Simulation summary

When In$_3$Mg$_2$Pd$_3$ in R$\bar{3}$m, no. 166 is calculated with MS2, the unit cell volume (hexagonal axes, Z = 3) is 475.4 Å³ and the volume per atom is 19.81 Å³. When ScMnRu in Imma is calculated with r2SCAN, the unit cell volume (12 atoms) is 194.0 Å³. We ran rVV10 on Mo$_2$O$_8$W in P$\bar{3}$m1, no. 164 and found that its unit cell volume (11 atoms) is 171.6 Å³. When Cs$_2$PdS$_8$ in I4$_1$/acd, no. 142 is calculated with r2SCAN+rVV10, the unit cell volume is 2460 Å³ and the number of atoms in the cell is 88. We ran SCAN on ZrRuCoGa in F-43m and found that its unit cell volume is 229.9 Å³, its number of formula units Z is 4 and its volume per atom is 14.37 Å³. We ran LDA on ZrRuFeSn in F-43m and found that its unit cell volume is 244.8 Å³ and its number of atoms in the cell is 16. We ran r2SCAN+U on Ba4Mn3Th(PO4)8 in C2/m and found that its unit cell volume (Z = 2) is 1345 Å³. We ran PBEsol+SOC on TaRh in Pmma and found that its unit cell volume (4 atoms) is 61.84 Å³ and its volume per atom is 15.46 Å³. We ran PET-OMAD-S (machine-learned potential) on Ge2CdBi2 in I4/mmm and found that its unit cell volume is 249.2 Å³, its number of formula units Z is 2 and its volume per atom is 24.92 Å³. We ran GFN1-xTB (tight binding) on AlAs$_3$Ga$_3$P in P3m1, no. 156 and found that its unit cell volume is 184.0 Å³, its number of formula units Z is 1 and its volume per atom is 23.00 Å³. When TiMoIr3Co3 in P-4m2 is calculated with r2SCAN, the unit cell volume (Z = 1) is 103.2 Å³. We ran MACE-MPA-0 (machine-learned potential) on InO$_4$Sc$_3$Se$_2$ in Amm2, no. 38 and found that its unit cell volume (20 atoms) is 306.2 Å³ and its volume per atom is 15.31 Å³.